DFT results

Within r²SCAN shifted to the HSE06 gap, K2(HCO3)F·H2O (space group P21/m) is found to have a refractive index along the b axis at 589 nm of 1.40, a principal refractive index at 589 nm (axis inclined 45° to c) of 1.47 and a 589 nm refractive index along an indicatrix axis inclined at 29° to a of 1.52. C8H12MgN2O8 (space group No. 14) was studied in r²SCAN+rVV10, where its energy above the hull (EAH) equals 128 meV per atom, its atomization energy per atom equals 4.81 eV/atom and its density equals 1.92 g/cm³. Within r2SCAN, Tb2Co7B3 (space group No. 191) is found to have a total magnetization excluding 4f moments of 5.63 μB per formula unit and a magnetic polarization J with 4f moments omitted of 0.47 T. Ba2Sc2O5 (space group No. 55) was studied in an optimally tuned hybrid with spin-orbit coupling, where its theoretical E_gap equals 4.87 eV. amorphous Sb-Te-Ga-S (30 at.% Te, 6 at.% Ga and 6 at.% S, balance Sb) was studied in r²SCAN with HSE06's shift (remark: a learned potential made the glass), where its index of refraction (n) for 1550 nm light equals 5.380. Within r²SCAN+rVV10, FrCdCmTe3 (space group No. 63) is found to have an energy above the hull (EAH) of 0.0 meV per atom, a density of 6.93 g/cm³, a total magnetic moment of 0.00 μB per formula unit and a formation energy with SOC of -1.219 eV/atom. The Ag self-interstitial (Ag_i) in TlAgTe (space group No. 62) was studied in DD-RSH-CAM, where its trap level Et − Ev (0/+) equals 1.07 eV and its trap depth Ec − Et (0/+) equals 0.00 eV. ZrGeTe4 (space group Cmc21) was studied in r²SCAN+rVV10, where its shear modulus equals 20.0 GPa, its E equals 48.6 GPa, its Poisson's ratio (μ) equals 0.21, its density equals 6.23 g/cm³, its bulk modulus equals 25.6 GPa and its AU equals 0.94. Cd3NpO6 (space group R-3) was studied in r2SCAN, where its magnitude of the Np spin magnetic moment with spin-orbit coupling equals 0.96 μB. Y8BTe4Se3 (space group No. 166) was studied in r²SCAN+rVV10, where its volume per atom equals 25.9 Å^3/atom. Li4CrReO6 (space group No. 5) was studied in r²SCAN+U, where its energy above the hull (EAH) equals 42 meV per atom, its density equals 5.63 g/cm³ and its formation energy with SOC equals -2.180 eV/atom. Within r²SCAN+rVV10, Ba3Pt2Bi7 (space group No. 10) is found to have an average Bader volume per Ba atom of 28.3 Å3, an average Bader volume per Pt atom of 27.4 Å3 and an average Bader volume per Bi atom of 34.7 Å3.